Calculated properties

(10-1)-oriented K₄Mo₂O₆S₂·3H₂O surface (C2/c), outermost layer a half layer of O, subsurface a half layer of H, a half layer of O, O, H, a half layer of H, MoO, H, a half layer of O and K, from the bulk band edges / r2SCAN / surface ionization energy: 7.40 eV
(10-2)-oriented C₄H₁₄F₂N₂O₁₀P₂U₂ surface (P-1), outermost layer OF, subsurface 2 H, from the bulk band edges / r2SCAN+rVV10 / surface ionization energy: 7.25 eV
(10-1)-oriented C₁₆H₁₆I₂O₁₄Zn₂ surface (C2), outermost layer O (out of HO), subsurface O (out of HO), 2 H, C (out of COI), OI (out of COI), H (out of HO), H (out of HO) and CH, from the bulk band edges / r2SCAN+rVV10 / surface ionization energy: 6.96 eV
(001)-oriented NbVO₅ surface (P4/nmm), outermost layer O, subsurface Nb and 4 O, from the bulk band edges / r2SCAN / surface ionization energy: 8.92 eV
Na3Ca2BiO6 (Fddd), (010) surface, ending in O over Na3Ca2BiO4, from the bulk band edges / HSE06 / surface ionization energy: 5.93 eV
(110)-oriented MgHf₂O₅ surface (Cmcm), outermost layer 2 O, subsurface O, from the bulk band edges / r2SCAN / surface ionization energy: 7.00 eV
Sr2YbSbO6 (P21/c), (001) surface, ending in 2 O over YbSb, from the bulk band edges / r2SCAN / surface ionization energy: 5.35 eV
(110)-oriented zinc-blende aluminium antimonide surface / r2SCAN+rVV10 / surface ionization energy: 5.09 eV [observed: surface ionisation energy 5.22 eV (single crystal, (110) face, 2e+17 carriers per cm³, 300 K, p-type, photoemission threshold)]
(100)-oriented La₃AlCrS₇ surface (P2₁), outermost layer La, subsurface LaS₂, from the bulk band edges / HSE06 / surface ionization energy: 3.81 eV
(100)-oriented K₂CdPb surface (Cmcm), outermost layer K, subsurface CdPb, from the bulk band edges / r2SCAN / surface ionization energy: 2.01 eV
Ga₂SeS (P2/m), 2D form, 2 ML / LDA / surface ionization energy: 5.82 eV
FeN (P63mc), (10-10) surface / r2SCAN / surface ionization energy: 4.26 eV
(100)-oriented Cs₂PdH₄ surface (P4₂/mnm), outermost layer H, subsurface Cs₂PdH₂, from the bulk band edges / HSE06 / surface ionization energy: 5.30 eV
(110)-oriented low-temperature clinopyroxene LiCrSi₂O₆ surface, outermost layer 2 O, subsurface 2 Cr, from the bulk band edges / HSE06 / surface ionization energy: 8.06 eV
(20-1)-oriented CaFeO₂Cl surface (C2/m), outermost layer OCl, subsurface Fe, from the bulk band edges / r2SCAN+U / surface ionization energy: 6.34 eV
MgSbSe2I (C2/m), (100) surface, 19.8 Å film / PBEsol / surface ionization energy: 5.39 eV